* Co [Fm-3m]: EAM (force field) volume of the unit cell 45.28 Å³, number of atoms in the cell 4
* cubic TiMo [Pm-3m, no. 221]: r²SCAN volume of the unit cell 31.34 Å³, number of atoms in the cell 2
* orthorhombic Ag4Zn [Immm, no. 71]: HSE volume of the unit cell (Z = 2) 171.2 Å³
* delafossite LaCuO2: SCAN+rVV10 volume of the unit cell (hexagonal axes, Z = 3) 214.1 Å³
* hexagonal Tm3Co11B4 [P6/mmm, no. 191]: GGA-PBE volume of the unit cell 209.5 Å³, number of atoms in the cell 18, volume per atom 11.64 Å³
* monoclinic ordered InGa0.5Sc1.5AsN4 [Pm, no. 6]: r²SCAN volume of the unit cell 231.7 Å³, number of atoms in the cell 16, volume per atom 14.48 Å³
* cubic Ba3WO6 [Fm-3m, no. 225]: vdW-DF volume of the unit cell 736.9 Å³, number of atoms in the cell 40
* rhombohedral B2Al5As4Sb3 [R3m, no. 160]: r²SCAN volume of the unit cell (hexagonal axes, 42 atoms) 956.6 Å³
* monoclinic VO(PO4) [C2, no. 5]: r2SCAN+rVV10 volume of the unit cell 152.9 Å³, number of atoms in the cell 14, volume per atom 10.92 Å³
* Tb2O3 [Ia-3]: r²SCAN volume of the unit cell 1217 Å³, number of atoms in the cell 80
* orthorhombic NbRhPtZn [F222, no. 22]: r²SCAN volume of the unit cell (Z = 4) 238.3 Å³, volume per atom 14.90 Å³
* MoTa2W3 [P-3m1]: GGA-PBEsol volume of the unit cell 96.92 Å³, number of formula units Z 1
* monoclinic Sn2HfGeP4 [Cm, no. 8]: PET-OMAD-S (machine-learned potential) volume of the unit cell 408.4 Å³, number of atoms in the cell 16
* RhIn2 [P4/mmm]: SevenNet-0 (machine-learned potential) volume of the unit cell (Z = 1) 65.27 Å³, volume per atom 21.76 Å³
* cubic Laves phase CaIr2: r²SCAN volume of the unit cell (24 atoms) 427.0 Å³
* monoclinic PtIr2NiSi4 [Pm, no. 6]: PET-OMat-S (machine-learned potential) volume of the unit cell 113.6 Å³, number of formula units Z 1